Calculated properties

Compound & Space group & Case & Method & Remark & Result \\
\hline
tetragonal Ag2SnBi & P4/mmm, #123 & - & r2SCAN & - & reflectance at 450 nm 63 %; reflectance at 550 nm 73 %; reflectance at 633 nm 74 %; reflectance at 650 nm 74 % \\
rhombohedral MgSe2 & R-3m, #166 & - & r2SCAN & - & V/N 25 Å³ per atom \\
orthorhombic BaGeN2 & Cmce, #64 & - & r2SCAN & - & V/N 17 Å³ per atom \\
cubic YbRu & Pm-3m, #221 & - & r2SCAN & - & log-log slope of magnetic moment versus volume -0.15; bulk modulus 116 GPa \\
triclinic LiVH4P4O14 & P-1, #2 & - & HSE06 & - & max abs(m) in V atomic spheres 1.54 μ_B \\
rhombohedral BiZn2SbO6(11-20) surface & R3, #146 & outermost layer 2 O, subsurface O and BiZn2Sb, from the bulk band edges & HSE06 & - & VBM depth below vacuum 7.3 eV \\
cubic Hf3Sn & Pm-3n, #223 & on the lattice of Nb3Sn & PBEsol & - & calculated band gap 0.0 eV \\
CsBO2 & R-3c & - & r2SCAN & - & per-axis rms displacement of Cs atoms from equilibrium at 298 K 0.165 Å; per-axis rms displacement of B atoms from equilibrium at 298 K 0.143 Å; per-axis rms displacement of O atoms from equilibrium at 298 K 0.164 Å \\
triclinic Sc2V3O8 & P-1, #2 & - & r²SCAN+U & - & distance between the nearest vanadium and oxygen atoms 1.83 Å; distance between the nearest scandium and oxygen atoms 2.08 Å \\
monoclinic Nd4Cu2O7 & C2/m, #12 & - & r²SCAN+U & 4f moments left out & net spin moment 0.0 Bohr magnetons per atom \\
YAgOTe & P4/nmm & - & r2SCAN & - & electronic dielectric constant 7.69; ionic dielectric constant 12.4; index of refraction 2.77; birefringence magnitude 0.070; R (below Eg) 0.221; optical polarizability 13.5 Å³ per formula unit \\
monoclinic CaLaMnNbO6 & Pc, #7 & - & r²SCAN+U & - & absolute value of eQV_zz/h at the lanthanum nucleus 58.7 MHz; highest pure quadrupole resonance frequency of lanthanum 12.5 MHz; principal EFG component Vzz at the Mn site -0.58 ×10²¹ V/m²; Mn quadrupolar asymmetry parameter ηQ 0.88; absolute value of eQV_zz/h at the manganese nucleus 4.61 MHz; highest pure quadrupole resonance frequency of manganese 1.24 MHz \\
MgRh6In5 & Cmmm & - & r2SCAN & - & Rh 4d partial density of states at the Fermi level per eV per Rh atom 0.26; In 5s partial density of states at the Fermi level per eV per In atom 0.010; In 5p partial density of states at the Fermi level per eV per In atom 0.13 \\
SrNiO3 & P63mc & - & r²SCAN+U & - & spontaneous polarisation 22.3 μC/cm2; upper-bound estimate of the polarization reversal barrier Eb 1.6 meV per atom; upper limit on the depth of the polar energy well 1.6 meV per atom; upper limit on the intrinsic ferroelectric switching field Esw 1.4 MV/cm; E_nonpolar − E_polar 1.6 meV per atom \\
rhombohedral RbRhTe2 & R-3m, #166 & on the lattice of KRhTe2 & HSE06 & - & mean distance to the closest neighbouring atom 2.885 Å; average distance from the Rb site to its 6 nearest neighbors 3.520 Å \\
RbZnNiCl6 & C2 & - & r²SCAN+U+rVV10 & - & hull distance 112 meV per atom; theoretical density 2.92 g/cc \\